BaO6PdW (P312)
functional: r2SCAN meta-GGA
remark: signs depend on the cell's orientation
piezoelectric strain coefficient (d14): -9.4 pC/N
piezoelectric strain coefficient (d22): -4.7 pC/N

γ-lithium thiophosphate
functional: r2SCAN meta-GGA
remark: signs depend on the cell's orientation
piezoelectric strain coefficient (d15): 6.7 pC/N
piezoelectric strain coefficient (d24): 9.2 pC/N
piezoelectric strain coefficient (d31): 6.0 pC/N
piezoelectric strain coefficient (d32): 3.4 pC/N
piezoelectric strain coefficient (d33): -8.4 pC/N

LaMg2VN4 (Pmn21)
functional: r2SCAN meta-GGA
remark: signs depend on the cell's orientation
piezoelectric strain coefficient (d15): 2.7 pC/N
piezoelectric strain coefficient (d24): 16.6 pC/N
piezoelectric strain coefficient (d31): 6.7 pC/N
piezoelectric strain coefficient (d32): 1.8 pC/N
piezoelectric strain coefficient (d33): -7.1 pC/N

GaN4TaZn2 (Pmn21)
functional: r2SCAN meta-GGA
remark: signs depend on the cell's orientation
piezoelectric strain coefficient (d15): 1.6 pC/N
piezoelectric strain coefficient (d24): 4.1 pC/N
piezoelectric strain coefficient (d31): 1.9 pC/N
piezoelectric strain coefficient (d32): 2.0 pC/N
piezoelectric strain coefficient (d33): -4.4 pC/N

benitoite-type CaKO9P3
functional: r2SCAN meta-GGA
remark: signs depend on the cell's orientation
piezoelectric strain coefficient (d22): 1.7 pC/N

GaPSe2S2 (P1)
functional: r2SCAN+rVV10 and r2SCAN
remark: signs depend on the cell's orientation
piezoelectric strain coefficient (d31): -1.2 pC/N
piezoelectric strain coefficient (d32): 2.5 pC/N
piezoelectric strain coefficient (d33): -0.9 pC/N
piezoelectric strain coefficient (d34): 0.8 pC/N
piezoelectric strain coefficient (d35): -2.6 pC/N
piezoelectric strain coefficient (d36): 7.1 pC/N

Ga2Se2S (Cc)
functional: r2SCAN meta-GGA
remark: signs depend on the cell's orientation
piezoelectric strain coefficient (d31): -1.7 pC/N
piezoelectric strain coefficient (d32): -5.1 pC/N
piezoelectric strain coefficient (d33): 3.7 pC/N
piezoelectric strain coefficient (d35): -3.2 pC/N

FeO6WZn2 (P1)
functional: r2SCAN+U and HSE06
remark: signs depend on the cell's orientation
piezoelectric strain coefficient (d31): -3.5 pC/N
piezoelectric strain coefficient (d32): -3.7 pC/N
piezoelectric strain coefficient (d33): 8.5 pC/N
piezoelectric strain coefficient (d34): -3.6 pC/N
piezoelectric strain coefficient (d35): -0.4 pC/N
piezoelectric strain coefficient (d36): -1.3 pC/N